Task: estimate the r2SCAN+rVV10 result for orthorhombic yttrium indium sulfide Y₄InS₂ [Cmcm, no. 63].
Answer: B_0 78 GPa

Q: What does DFT-r2SCAN give for monoclinic potassium dihydrogen phosphate [Cc, no. 9]?
A: The E(VB) − E(VB−1) is 0.00 eV.

Task: estimate the DFT-HSE06 result for Sc3GaSe4Te2 [C2].
Answer: calculated band gap 0.64 eV

Q: What does DD-RSH-CAM give for sodium on the dysprosium site (Na_Dy) in cubic dysprosium oxide [Ia-3, no. 206] (site 8a at 0 0 0) (remark: further charges may be stable; 4f levels left out)?
A: The E(3+/2+) - E_VBM is 1.02 eV, the E_CBM - E(3+/2+) is 5.89 eV, the E(2+/1−) - E_VBM is 2.01 eV, the E_CBM - E(2+/1−) is 4.90 eV, the E(1−/2−) - E_VBM is 2.43 eV and the E_CBM - E(1−/2−) is 4.48 eV.

Task: estimate the HSE06+SOC result for n-type conduction in tetragonal MgGa₂GeN₄ [I-42m, no. 121].
Answer: Seebeck coefficient S at T = 600 K and doping concentration 1e+18 cm⁻³ -391 μV/K, Seebeck coefficient S at T = 600 K and doping concentration 1e+19 cm⁻³ -202 μV/K and Seebeck coefficient S at T = 600 K and doping concentration 1e+20 cm⁻³ -65 μV/K

Q: What does DFT-r2SCAN give for Y2NiRhAl4 [Amm2]?
A: The D(E_F) is 0.57 per eV per atom.

Task: estimate the r2SCAN+rVV10 result for rhombohedral scandium(III) selenide [R-3m, no. 166].
Answer: calculated derivative of the smallest direct gap with respect to ln V 2.21 eV and modulus of hydrostatic compression 26.4 GPa

Task: estimate the r2SCAN with HSE06 band edges result for fluorine on the oxygen site (F_O) in spinel magnesium orthogermanate (in the growth that favours it most).
Answer: charge-state +1 formation energy (E_F at the VB maximum) -2.08 eV, charge-state 0 formation energy (E_F at the VB maximum) 1.92 eV and charge-state -1 formation energy (E_F at the VB maximum) 6.56 eV

Task: estimate the DFT-HSE06 result for Na3Ce2PaS6 [C2/m].
Answer: calculated band gap 0.00 eV

Q: What does r2SCAN+D3(BJ) give for monoclinic WRe₂S₂Se₄ [Cm, no. 8]?
A: The mass density is 8.765 g/cm^3, the avg. NN distance r_NN is 2.439 Å, the unit cell dimension a is 16.04 Å, the b-axis lattice constant is 3.156 Å, the lattice parameter c is 7.504 Å and the β (conventional cell) is 110.9 °.

Q: What does DFT-HSE06 give for oxygen on the phosphorus site (O_P) in monoclinic Sr₂AlGeP [P2₁/m, no. 11]?
A: The E(1+/0) - E_VBM is 0.67 eV and the donor ionization energy (1+/0) is 0.02 eV.

Q: What does DFT-r2SCAN give for trigonal lithium thallium hafnium fluoride LiTlHfF₆ [P-31c, no. 163]?
A: The shortest Hf–F bond length is 2.00 Å, the shortest Li–F bond length is 2.04 Å and the shortest Tl–F bond length is 2.81 Å.

Task: estimate the DFT-HSE06 result for orthorhombic Na₄Au₂AsP [Amm2, no. 38].
Answer: calculated min. direct gap 0.81 eV, calculated E_g (with SOC) 0.68 eV and calculated spin-orbit-corrected direct band-gap energy 0.72 eV

Task: estimate the DFT-HSE06 result for a neutral vacant tantalum site (Va_Ta) (site 2 of 2) in monoclinic zirconium tantalum titanium silicide Zr₃Ta₂Ti₃Si₈ [Pm, no. 6] (32-atom cell).
Answer: mean density of states in a window of roughly ±0.4 eV centred on E_F 0.313 states/eV per atom

Q: What does r2SCAN+rVV10 give for C15H12AuNO2 [P-1]?
A: The average QTAIM atomic volume of N is 17.8 Å^3, the average QTAIM atomic volume of H is 6.3 Å^3, the average QTAIM atomic volume of Au is 32.1 Å^3, the average QTAIM atomic volume of C is 10.4 Å^3 and the average QTAIM atomic volume of O is 15.6 Å^3.

Q: What does r2SCAN+rVV10 give for tetragonal BaPd₂Bi₂ intermetallic [P4/nmm, no. 129]?
A: The average volume per atom is 26.1 Å3/atom.